| Crystal | Space group | Theory | Polycrystalline longitudinal sound velocity [km s⁻¹] | S-wave velocity of the polycrystalline material [km s⁻¹] | Debye temperature (elastic) [K] |
|---|---|---|---|---|---|
| monoclinic SnSiGe5C | #8 | PET-OMAD-S (machine-learned potential) | 4.987 | 2.782 | 338.0 |
| Ag2Al2Se3S | C2 | DFT (PBEsol) | 4.044 | 1.923 | 226.1 |
| cubic ZnCoAl4O8 | #216 | PET-OMat-S (machine-learned potential) | 8.512 | 4.678 | 726.3 |
| cubic Sc3Al | #221 | SevenNet-0 (machine-learned potential) | 5.208 | 2.216 | 267.5 |